Calculated properties

| compound | symmetry | system | method | result |
|---|---|---|---|---|
| monoclinic Pb$_{3}$GeO$_{8}$ | P2 | (001) plane strained biaxially by -3% | r²SCAN | average of the two in-plane principal stresses (tension taken as positive) -7.685 GPa |
| triclinic Sb$_{2}$SnSe$_{5}$ | P1 | - | rev-vdW-DF2 | formation enthalpy -0.2 eV per atom |